Calculated properties

We ran r²SCAN on ε-FeSi (P213) and found that its cell volume V (8 atoms) is 85.47 Å³.
We ran HSE on Ag2CuAu9 (C2/m) and found that its cell volume V is 412.0 Å³ and its number of atoms in the cell is 24.
When NbCr2Si6 (C222) is calculated with GGA-PBEsol, the cell volume V is 227.8 Å³ and the number of atoms in the cell is 18.
When rhombohedral perovskite AlBiO₃ is calculated with r²SCAN, the cell volume V (hexagonal axes) is 333.9 Å³ and the number of atoms in the cell is 30.
When ZrHfS₂Se₂ (P2₁/m) is calculated with rVV10, the cell volume V is 295.0 Å³ and the number of atoms in the cell is 12.
We ran GGA-PBEsol on defect stannite zinc indium selenide and found that its cell volume V is 372.9 Å³, its number of formula units Z is 2 and its volume per atom is 26.63 Å³.
When KO₃I (P2₁/m) is calculated with GGA-PBEsol, the cell volume V (10 atoms) is 189.1 Å³.
When Sr₄SbNSe (I4mm) is calculated with HSE, the cell volume V (Z = 2) is 418.2 Å³.
When monoclinic europium(III) oxide is calculated with r²SCAN, the cell volume V (30 atoms) is 438.9 Å³ and the volume per atom is 14.63 Å³.
We ran PET-MAD-S 1.6 (machine-learned potential) on CaHCl (calcium hydride chloride) (P6₃/mmc) and found that its cell volume V (6 atoms) is 102.2 Å³.
We ran PET-MAD-S 1.6 (machine-learned potential) on Si4Ge3C (P-43m) and found that its cell volume V (8 atoms) is 143.8 Å³ and its volume per atom is 17.98 Å³.
When KCu4Se3 (P4/mmm) is calculated with r²SCAN, the cell volume V is 155.4 Å³ and the number of atoms in the cell is 8.
We ran r²SCAN on BiNaO₂ (R3̄m) and found that its cell volume V (hexagonal axes) is 179.9 Å³, its number of atoms in the cell is 12 and its volume per atom is 14.99 Å³.
We ran r²SCAN on Co₆LuGe₆ (P6/mmm) and found that its cell volume V (Z = 1) is 169.7 Å³.
We ran r2SCANh on Al₂SiCN₂ (P6₃mc) and found that its cell volume V is 124.0 Å³ and its number of atoms in the cell is 12.
When TiAc₄O₄Se₄ (C2/m) is calculated with r²SCAN, the cell volume V (Z = 2) is 628.9 Å³ and the volume per atom is 24.19 Å³.
We ran r²SCAN on Al₁₃Mn₂ (P1̄) and found that its cell volume V is 233.7 Å³, its number of atoms in the cell is 15 and its volume per atom is 15.58 Å³.
We ran MACE-MPA-0 (machine-learned potential) on AlIr₆Zr (P4/mmm) and found that its cell volume V (Z = 1) is 121.3 Å³.
When CoRuNb (P6₃/mmc) is calculated with HSE, the cell volume V is 80.32 Å³ and the number of atoms in the cell is 6.
When In₂O₃ (indium oxide) (R3̄) is calculated with r²SCAN, the cell volume V (hexagonal axes, 60 atoms) is 789.0 Å³.
When TaY₂S₅ (P1̄) is calculated with r2SCAN+rVV10, the cell volume V (Z = 4) is 660.2 Å³.
When Heusler InAu₂Lu is calculated with r²SCAN, the cell volume V is 323.2 Å³ and the number of atoms in the cell is 16.
When In₄NiBa (Cmcm) is calculated with r²SCAN, the cell volume V is 598.3 Å³ and the number of formula units Z is 4.
We ran vdW-DF3-opt2 on α-niobium dioxide (I4₁/a) and found that its cell volume V (Z = 32) is 1130 Å³.
We ran optB86b-vdW on ScSI (Pmmn) and found that its cell volume V (Z = 2) is 174.7 Å³.
We ran GGA-PBE on Mg2STe (P3m1) and found that its cell volume V (4 atoms) is 113.3 Å³.
When Ca (calcium) (I4/mmm) is calculated with GGA-PBEsol, the cell volume V is 80.81 Å³ and the number of atoms in the cell is 2.
When InYP₂ (R3̄m) is calculated with GGA-PBE, the cell volume V (hexagonal axes, 12 atoms) is 264.7 Å³.
We ran r²SCAN on Na5Co2S4Br (I4mm) and found that its cell volume V (24 atoms) is 512.9 Å³ and its volume per atom is 21.37 Å³.
We ran PET-OMAD-S (machine-learned potential) on CuV₂ (Fmmm) and found that its cell volume V (Z = 4) is 147.8 Å³ and its volume per atom is 12.32 Å³.
We ran MACE-MPA-0 (machine-learned potential) on ZnCd₂Ge₂O₇ (P4̄2₁m) and found that its cell volume V (24 atoms) is 346.0 Å³.
When HgCd₂SeS₂ (Imm2) is calculated with SevenNet-0+D3(BJ) (machine-learned potential), the cell volume V is 319.7 Å³, the number of formula units Z is 2 and the volume per atom is 26.64 Å³.